| crystal | symmetry | theory | result |
|---|---|---|---|
| Zr₅Pt | Cmmm, No. 65 | r2SCAN meta-GGA | cell volume 255.6 Å³; number of atoms in the cell 12 |
| InGaAlSb3 | Imm2 | MACE-MPA-0 (machine-learned potential) | volume of the unit cell 381.4 Å³; number of atoms in the cell 12; volume per atom 31.78 Å³ |
| Sc₂Br₃Cl₃ | R3, No. 146 | r2SCAN+D4 | unit cell volume (hexagonal axes) 683.8 Å³; number of formula units Z 3; volume per atom 28.49 Å³ |
| C4H5FO2 | P21/c | r2SCAN+rVV10 | unit cell volume (Z = 4) 440.2 Å³; volume per atom 9.170 Å³ |
| Sn₂PtS₃Te₃ | P3m1, No. 156 | optB88-vdW | cell volume 239.1 Å³; number of atoms in the cell 9; volume per atom 26.56 Å³ |
| HfScB₄ | Pmmm, No. 47 | GGA-PBEsol | unit cell volume (6 atoms) 58.62 Å³ |
| GdNpSe4 | Imm2 | r2SCAN+rVV10 | unit cell volume (12 atoms) 299.2 Å³; volume per atom 24.93 Å³ |
| ordered Mg₀.₅Hg₀.₅O | Pmmn, No. 59 | r2SCAN meta-GGA | volume of the conventional unit cell (8 atoms) 99.14 Å³ |
| CsPbClI₂ | Pmmm, No. 47 | PET-OMAD-S (machine-learned potential) | unit cell volume 210.3 Å³; number of atoms in the cell 5; volume per atom 42.07 Å³ |
| CdCuSe₂ | R3m, No. 160 | MACE-MPA-0 (machine-learned potential) | unit cell volume (hexagonal axes) 302.1 Å³; number of formula units Z 3; volume per atom 25.17 Å³ |
| Ca₃HgC₂ | P4/mmm, No. 123 | r2SCAN meta-GGA | unit cell volume (Z = 1) 137.0 Å³ |
| silver | Fm3̄m, No. 225 | SCAN | unit cell volume 68.41 Å³; number of atoms in the cell 4; volume per atom 17.10 Å³ |
| Tl₃InTe₄ | I4̄2m, No. 121 | r2SCAN meta-GGA | conventional cell volume 548.2 Å³; number of formula units Z 2 |
| Cu₅CoPd₃Pt | Pmm2, No. 25 | EAM (force field) | cell volume V (Z = 1) 129.0 Å³ |
| KO₄Br | I4₁/a, No. 88 | PW91 | unit cell volume (Z = 4) 407.7 Å³ |
| Hf5Ga4 | P63/mcm | HSE06 hybrid DFT | unit cell volume 341.2 Å³; number of formula units Z 2 |